Computed values

Calculations on CoMoMg (space group Pnma) with r2SCAN yield a conventional cell volume (Z = 4) of 183.0 Å³.